Simulation summary

crystal	symmetry	theory	result
Na3Be2(N3)N2	P21	r2SCAN meta-GGA	conventional cell volume 261.2 Å³; number of formula units Z 2
ZrV3Rh12	Im-3m	r2SCAN meta-GGA	conventional cell volume 445.8 Å³; number of formula units Z 2; volume per atom 13.93 Å³
K2LiIF6	P-1	r2SCAN meta-GGA	conventional cell volume 174.6 Å³; number of formula units Z 1
alpha-cadmium sulfate	-	DFT (PBEsol)	conventional cell volume 147.2 Å³; number of formula units Z 2
InGa5PAs5	Pmm2	PET-OMat-S (machine-learned potential)	conventional cell volume (Z = 1) 290.5 Å³
Fe2Co3Pt	Cmmm	PET-OMat-S (machine-learned potential)	conventional cell volume 146.2 Å³; number of atoms in the cell 12
Fr2OsBr6	Fm-3m	r2SCAN+rVV10	conventional cell volume (Z = 4) 1232 Å³
nevskite (bismuth monoselenide)	-	DFT-LDA	conventional cell volume (12 atoms) 338.1 Å³
TiMo4Ga2	Pmm2	r2SCAN meta-GGA	conventional cell volume (70 atoms) 1061 Å³
SrMgPdSi2	I-4m2	HISS+SOC	conventional cell volume 196.7 Å³; number of formula units Z 2
KLiZnTe2	I-4m2	r2SCAN meta-GGA	conventional cell volume (10 atoms) 287.1 Å³
Al2SeS	R3m	PBE+D3(BJ)	conventional cell volume (hexagonal axes) 275.5 Å³; number of formula units Z 3; volume per atom 22.96 Å³
C7H12N2Cl2	Cmcm	r2SCAN+D4	conventional cell volume (Z = 4) 963.2 Å³
NaMgAs	P4/nmm	HSEsol	conventional cell volume (Z = 2) 135.3 Å³
alpha-K2Hg3Sn2S8	-	optB88-vdW	conventional cell volume (60 atoms) 1669 Å³
Lu3Pt4Si4	Immm	r2SCAN meta-GGA	conventional cell volume 373.3 Å³; number of atoms in the cell 22